DFT results

compound	symmetry	method	total magnetic moment [μB/formula unit]
barium copper tin oxide Ba<sub>15</sub>Cu<sub>8</sub>SnO<sub>24</sub>	C2	r²SCAN+U	0.00
Be<sub>2</sub>Pb<sub>2</sub>AsP<sub>3</sub>	C2	DFT (r2SCAN)	0.00
magnesium nickel oxide MgNiO<sub>2</sub>	R-3m	r²SCAN+U	0.00
palladium selenide Pd<sub>5</sub>Se<sub>2</sub>	C2/c	DFT (r2SCAN)	0.00